NaCl-type YP | r²SCAN+rVV10 | cell volume: 181.9 Å³ | number of formula units Z: 4 | volume per atom: 22.74 Å³
Hf<sub>2</sub>TeSe<sub>5</sub> in No. 6 | rVV10 | cell volume: 201.9 Å³ | number of formula units Z: 1 | volume per atom: 25.24 Å³
ZnSnBiAs in Cc | r²SCAN+rVV10 | cell volume (Z = 4): 466.2 Å³
Li<sub>2</sub>Ga<sub>2</sub>SeTe<sub>3</sub> in No. 5 | HSE06 | cell volume: 451.1 Å³ | number of formula units Z: 2
Bi3Tl3Se2STe3 in Cm | r²SCAN | cell volume: 776.8 Å³ | number of atoms in the cell: 24
ZrSiSe in No. 139 | r²SCAN+rVV10 | cell volume (12 atoms): 231.1 Å³
LaNiGe in P4/nmm | HSE06 | cell volume: 125.8 Å³ | number of formula units Z: 2
1T-TiTe<sub>2</sub> | PBE+D3(BJ) | cell volume: 75.37 Å³ | number of atoms in the cell: 3
Ca<sub>2</sub>Hg in No. 62 | r²SCAN | cell volume (12 atoms): 374.4 Å³
Re<sub>2</sub>OsAl<sub>4</sub>Si<sub>2</sub> in No. 123 | r²SCAN | cell volume: 245.0 Å³ | number of formula units Z: 2
VSn in No. 139 | r²SCAN | cell volume (8 atoms): 152.4 Å³
HfZr<sub>3</sub>N<sub>4</sub> in No. 221 | SOGGA | cell volume (8 atoms): 92.85 Å³
Tm<sub>2</sub>Pt in No. 62 | r²SCAN | cell volume: 283.0 Å³ | number of formula units Z: 4 | volume per atom: 23.58 Å³
Ta5Pb2C3 in R-3m | PBEsol | cell volume (hexagonal axes, 30 atoms): 448.2 Å³
SnWS<sub>3</sub>Se in No. 46 | r²SCAN | cell volume: 577.5 Å³ | number of atoms in the cell: 24
VMo<sub>3</sub>S<sub>7</sub>Se in No. 8 | r²SCAN+D3(BJ) | cell volume: 430.7 Å³ | number of formula units Z: 2 | volume per atom: 17.95 Å³
Na2CoPbO4 in No. 12 | PBE | cell volume: 200.7 Å³ | number of atoms in the cell: 16 | volume per atom: 12.55 Å³
WMoS<sub>6</sub> in No. 123 | PET-OMAD-S (machine-learned potential) | cell volume: 199.4 Å³ | number of formula units Z: 1 | volume per atom: 24.93 Å³
Al$_3$BiTe$_3$ in Cmc2$_1$ | r²SCAN+rVV10 | cell volume: 894.9 Å³ | number of formula units Z: 4
Ge2Sn3Si2C in Amm2 | HSE06 | cell volume: 369.9 Å³ | number of formula units Z: 2 | volume per atom: 23.12 Å³
Ti<sub>2</sub>CoIr<sub>3</sub> in No. 166 | AM05 | cell volume (hexagonal axes): 260.1 Å³ | number of formula units Z: 3
CdCN<sub>2</sub> in No. 119 | r²SCAN | cell volume (8 atoms): 133.8 Å³
InGa2Al3N6 in Cm | PET-OMat-S (machine-learned potential) | cell volume: 282.4 Å³ | number of formula units Z: 2 | volume per atom: 11.77 Å³
GdPt2 in Fd-3m | rev-vdW-DF2 | cell volume (24 atoms): 453.1 Å³
Hf<sub>2</sub>ZrNbSe<sub>8</sub> in No. 115 | PBE | cell volume (12 atoms): 282.9 Å³
CaMg<sub>6</sub>B<sub>2</sub> in No. 156 | PBEsol | cell volume (9 atoms): 172.1 Å³
Si in No. 206 | r²SCAN | cell volume: 293.2 Å³ | number of atoms in the cell: 16
YSc<sub>4</sub>InN<sub>6</sub> in No. 156 | MACE-MPA-0 (machine-learned potential) | cell volume: 147.7 Å³ | number of atoms in the cell: 12 | volume per atom: 12.31 Å³
SbCl5 in P21/c | rVV10 | cell volume: 1295 Å³ | number of atoms in the cell: 48 | volume per atom: 26.98 Å³
In<sub>2</sub>WO<sub>5</sub>(O<sub>2</sub>) in No. 33 | r²SCAN+rVV10 | cell volume (40 atoms): 472.0 Å³
sinoite (Si<sub>2</sub>N<sub>2</sub>O) | MACE-MPA-0 (machine-learned potential) | cell volume: 243.9 Å³ | number of atoms in the cell: 20 | volume per atom: 12.20 Å³
WMo<sub>3</sub>N<sub>4</sub> in No. 10 | PBE | cell volume: 80.78 Å³ | number of formula units Z: 1 | volume per atom: 10.10 Å³